A random alloy of GdAl0.375Ga0.625O3 in Pnma, #62 was studied in DFT-HSE06, where its calculated energy band gap equals 6.36 eV.
A (1 0 0)-oriented surface of Ag2MgSiTe4 in I-42m, #121 (6.3 Å film) was studied in DFT-HSE06 (remark: doubtful: the cells may differ in a second way, such as a distortion that only some of them made, so their differences needn't come from the stated change), where its surface energy per unit area equals 0.14 J/m².